- AlGaSb2 in No. 115, at a pressure of 6 GPa: PBEsol wavenumber of the lowest-lying optical phonon at the Brillouin zone centre (negative if imaginary) 34.32 cm⁻¹, average κL at 300 K 17.17 W/mK, in-plane (⊥ c) lattice thermal conductivity at 300 K 17.51 W/mK, c-axis lattice thermal conductivity at 300 K 16.49 W/mK, isotopically pure lattice thermal conductivity κ_pure at 300 K, averaged over x, y and z 17.42 W/mK
- Al3RhCo in No. 156: MACE-MPA-0 (machine-learned potential) wavenumber of the lowest-lying optical phonon at the Brillouin zone centre (negative if imaginary) 168.1 cm⁻¹
- Al3Rh in No. 221: PBE wavenumber of the lowest-lying optical phonon at the Brillouin zone centre (negative if imaginary) 129.9 cm⁻¹
- B3 aluminum phosphide, biaxial ε∥ = +1.5%, (001) plane: PBEsol wavenumber of the lowest-lying optical phonon at the Brillouin zone centre (negative if imaginary) 425.5 cm⁻¹, average κL at 300 K 85.73 W/mK, in-plane (⊥ c) lattice thermal conductivity at 300 K 87.93 W/mK, c-axis lattice thermal conductivity at 300 K 81.35 W/mK, isotopically pure lattice thermal conductivity κ_pure at 300 K, averaged over x, y and z 85.73 W/mK; vs observed: unstrained AlP (F-43m): thermal conductivity = 0.9 W/(cm K) (300 K); unstrained AlP (cubic, F-43m): thermal conductivity = 92 W/(m K); unstrained AlP (zincblende, F-43m): thermal conductivity = 90 W/(m K) (298 K)
- thallium gallium diselenide in No. 140: PBEsol wavenumber of the lowest-lying optical phonon at the Brillouin zone centre (negative if imaginary) 18.93 cm⁻¹
- titanium dichloride in No. 225: PET-OMat-S (machine-learned potential) wavenumber of the lowest-lying optical phonon at the Brillouin zone centre (negative if imaginary) 206.4 cm⁻¹
- MoWC in No. 119: PBEsol wavenumber of the lowest-lying optical phonon at the Brillouin zone centre (negative if imaginary) 132.6 cm⁻¹, phonon-induced electrical resistivity parallel to the basal plane at 300 K 20.15 uOhm cm, 300 K lattice-scattering resistivity along c 25.20 uOhm cm, electron-phonon mass enhancement parameter λ 0.458, electron mean free path λ (300 K) 5.879 nm
- Pd2GeSi in No. 123: PET-OMat-S (machine-learned potential) wavenumber of the lowest-lying optical phonon at the Brillouin zone centre (negative if imaginary) 54.66 cm⁻¹
- α-tin, biaxial ε∥ = +3%, (001) plane: PBEsol wavenumber of the lowest-lying optical phonon at the Brillouin zone centre (negative if imaginary) 174.4 cm⁻¹
- ZnK4As2 in No. 166, biaxial ε∥ = +2%, (0001) plane: PET-MAD-S 1.6 (machine-learned potential) wavenumber of the lowest-lying optical phonon at the Brillouin zone centre (negative if imaginary) 37.82 cm⁻¹
- yttrium tantalate in No. 141: PBE wavenumber of the lowest-lying optical phonon at the Brillouin zone centre (negative if imaginary) 80.73 cm⁻¹
- magnesium silicide in No. 225, biaxial ε∥ = +0.5%, (110) plane: PBEsol wavenumber of the lowest-lying optical phonon at the Brillouin zone centre (negative if imaginary) 253.5 cm⁻¹